At the r2SCAN+rVV10 with HSE06 band edges level, the point defect V_Te in CsErCdTe3 (Cmcm, orthorhombic) (8f site, fractional coordinates 0, 0.38, 0.54) (remark: further charges may be stable) shows an emission width at 300 K (electron capture at charge +1) of 0.45 eV. At the DFT-r2SCAN level, the point defect V_C^{×} in 8H-silicon carbide (carbon-rich environment, lattice site 2b: x/a = 1/3, y/b = 2/3, z/c = 0.22) shows a unrelaxed formation energy of 5.18 eV.